DFT results

1. Rh1 Sc1 Zr2 (P4mm, no. 99): r²SCAN elastic shear modulus 42.7 GPa, Young's modulus 113 GPa, Poisson coefficient 0.32, theoretical density 6.73 g/cm^3, bulk modulus 103 GPa, universal anisotropic index 0.23
2. Mg2RhAu6 (C2/m): r²SCAN reflectance at 450 nm 58 %, reflectance at 550 nm 64 %, reflectance at 633 nm 64 %, reflectance at 650 nm 64 %
3. ordered Hf₀.₅Zr₀.₅O₂ (Pc, no. 7), La-for-Zr substitution complexed with a Si-for-Hf substitution, alloy in an ordered configuration: r²SCAN association energy (energy cost of separating the pair) for La_Zr¹⁻ + Si_Hf¹⁺ -> (La_Zr–Si_Hf)⁰ 0.81 eV, association energy (energy cost of separating the pair) for La_Zr¹⁻ + Si_Hf⁰ -> (La_Zr–Si_Hf)¹⁻ 0.82 eV
4. Co1 Dy2 Si2 (C2/m, no. 12): r²SCAN bulk resistivity times mean free path along the axis where the product is largest 102 ×10⁻¹⁶ Ω m²